First-principles data

crystal, space group, theory, result
orthorhombic MgCdO2, No. 59, DFT-LDA, conventional cell volume 86.68 Å³; number of formula units Z 2
cubic La3Al, No. 221, DFT-LDA, conventional cell volume (Z = 1) 112.8 Å³; volume per atom 28.20 Å³
triclinic CoCr5S8, No. 2, DFT (r2SCAN), conventional cell volume 227.4 Å³; number of formula units Z 1
tetragonal Ba9In4H, No. 87, DFT (r2SCAN), conventional cell volume 1178 Å³; number of formula units Z 2; volume per atom 42.08 Å³
Y3Ni, Pnma, DFT (r2SCAN), conventional cell volume (Z = 4) 426.6 Å³
Cr2ZrTi2CN4, Imm2, PET-OMat-S (machine-learned potential), conventional cell volume (Z = 2) 199.3 Å³
tetragonal NiIrCu6, No. 123, DFT (PBEsol), conventional cell volume (8 atoms) 93.04 Å³
triclinic ScFe15Pt40, No. 1, DFT (r2SCAN), conventional cell volume (Z = 1) 826.6 Å³